## BaInKLaN₄Sc (P4/nmm)
r2SCAN results
energy of formation: -0.68 eV/atom

## SrRh12B6 (R-3m)
r2SCAN results
field gradient Vzz (Sr): -1.84 ×10²¹ V/m²
field gradient's asymmetry (Sr): 0.00
quadrupole coupling size (Sr): 13.6 MHz
highest NQR line (Sr): 2.27 MHz
field gradient Vzz (B): 0.57 ×10²¹ V/m²
field gradient's asymmetry (B): 0.75

## CuPdTi₄ (P4/mmm)
r2SCAN results
mean Bader charge (Pd): -1.27 e
mean Bader charge (Cu): -1.17 e

## BaC₄Co₃O₁₂ (R3)
r²SCAN+U results
hole mass (in the ab plane): 6.0 m_e
hole mass (along c): 11 m_e